DFT results

Cs2NaVCl6 in #225; r2SCAN+U+rVV10; electron band mass 14.00 mₑ
Mn2SiSe4 in #62; r²SCAN; E_form -0.76 eV/atom